DFT results

r2SCAN + spin-orbit coupling gives tetragonal YCoGe (P4/nmm, no. 129) a Co orbital moment for magnetization along [1 −1 0] of 0.059 μ_B.